LiMgPtGa (P-3m1, No. 164) by DFT-PBEsol -> conventional cell volume 130.8 Å³, number of atoms in the cell 8
BaCu2O2 (I41/amd, No. 141) by MACE-MPA-0 (machine-learned potential) -> cell volume 337.6 Å³, number of formula units Z 4, volume per atom 16.88 Å³
CrP4 (C2/c, No. 15) by DFT (LDA) -> volume of the conventional unit cell (Z = 4) 284.0 Å³
Rb2PdCl2F4 (I4/mmm, No. 139) by DFT (r2SCAN) -> unit cell volume 364.0 Å³, number of formula units Z 2
Sr2HfTiO6 (P4/mmm, No. 123) by MACE-MPA-0+D3(BJ) (machine-learned potential) -> volume of the conventional unit cell 130.4 Å³, number of formula units Z 1
C5H8Cl8Nb2O5 (P21/c) by rVV10 -> conventional cell volume 1763 Å³, number of atoms in the cell 112
β-LiAsSe2 by DFT-PBE -> cell volume V (16 atoms) 362.4 Å³, volume per atom 22.65 Å³
Sr2AgPuO6 (C2/m, No. 12) by r2SCAN+U -> unit cell volume 300.6 Å³, number of atoms in the cell 20
Sr2MnCl6 (P21/c, No. 14) by r2SCAN+U+rVV10 -> unit cell volume (18 atoms) 451.6 Å³, volume per atom 25.09 Å³
alpha-MnSO4 by MS2 -> unit cell volume (Z = 4) 289.7 Å³
InGaZnO4 (R3m, No. 160) by MACE-MPA-0 (machine-learned potential) -> conventional cell volume (hexagonal axes, Z = 3) 256.4 Å³
Al2AgCuCl8 (P-4, No. 81) by SevenNet-l3i5 (machine-learned potential) -> unit cell volume 342.7 Å³, number of atoms in the cell 12, volume per atom 28.56 Å³